Computed values

Al by PET-MAD-S 1.6 (machine-learned potential) -> conventional cell volume (4 atoms) 63.72 Å³, volume per atom 15.93 Å³
orthorhombic HfO2 (Pca21) by MACE-MPA-0 (machine-learned potential) -> conventional cell volume (12 atoms) 134.9 Å³
LaAuAl3 (I4mm) by r²SCAN -> conventional cell volume 208.5 Å³, number of formula units Z 2
tetragonal CoCaN (P4/mmm) by r²SCAN -> conventional cell volume 45.06 Å³, number of atoms in the cell 3